Simulation summary

crystal  space group  functional  result
Al2 Sc3 Zn1  No. 123  r2SCAN meta-GGA  shear elastic modulus 50.1 GPa; tensile modulus 125 GPa; transverse contraction ratio 0.25; mass density 3.71 g/cm3; modulus of hydrostatic compression 82.5 GPa; universal elastic anisotropy index 3.5
Mo1 O6 Sr2 Zn1  No. 225  r2SCAN meta-GGA  shear elastic modulus 72.6 GPa; tensile modulus 188 GPa; transverse contraction ratio 0.29; mass density 5.77 g/cm3; modulus of hydrostatic compression 152 GPa; universal elastic anisotropy index 0.09
CaMgSi  P-62m  r2SCAN meta-GGA  shear elastic modulus 47.0 GPa; tensile modulus 109 GPa; transverse contraction ratio 0.16; mass density 2.26 g/cm3; modulus of hydrostatic compression 53.4 GPa; universal elastic anisotropy index 0.02
V6GaSi  Amm2  r2SCAN meta-GGA  shear elastic modulus 92.1 GPa; tensile modulus 235 GPa; transverse contraction ratio 0.27; mass density 6.33 g/cm3; modulus of hydrostatic compression 173 GPa; universal elastic anisotropy index 0.32
Pd4 Sb4 Zr3  No. 121  r2SCAN meta-GGA  shear elastic modulus 45.9 GPa; tensile modulus 121 GPa; transverse contraction ratio 0.32; mass density 7.81 g/cm3; modulus of hydrostatic compression 111 GPa; universal elastic anisotropy index 0.17
Ag4 Sr5 Zn1  No. 123  r2SCAN meta-GGA  shear elastic modulus 15.5 GPa; tensile modulus 39.8 GPa; transverse contraction ratio 0.29; mass density 5.26 g/cm3; modulus of hydrostatic compression 31.0 GPa; universal elastic anisotropy index 0.01
Al1 B6 Fe4 Ni18  No. 44  r2SCAN meta-GGA  shear elastic modulus 96 GPa; tensile modulus 253 GPa
Cr1 Mn1 Si2  No. 4  r2SCAN meta-GGA  shear elastic modulus 130 GPa; tensile modulus 320 GPa
B6 Nb1 Ti4  No. 65  r2SCAN meta-GGA  shear elastic modulus 215 GPa; tensile modulus 494 GPa; transverse contraction ratio 0.15; mass density 5.18 g/cm3; modulus of hydrostatic compression 235 GPa; universal elastic anisotropy index 0.13
Au1 Bi2 Pr1  No. 129  r²SCAN+rVV10  shear elastic modulus 23.9 GPa; tensile modulus 64.2 GPa; transverse contraction ratio 0.35; mass density 11.6 g/cm3; modulus of hydrostatic compression 69.4 GPa; universal elastic anisotropy index 0.62
Ga2 Mn6 Sn4 Tm1  No. 191  r2SCAN meta-GGA  shear elastic modulus 55 GPa; tensile modulus 130 GPa
Mg6 Mn1 O8 Zn1  No. 123  r²SCAN+U  shear elastic modulus 114 GPa; tensile modulus 278 GPa; transverse contraction ratio 0.22; mass density 4.25 g/cm3; modulus of hydrostatic compression 167 GPa; universal elastic anisotropy index 0.19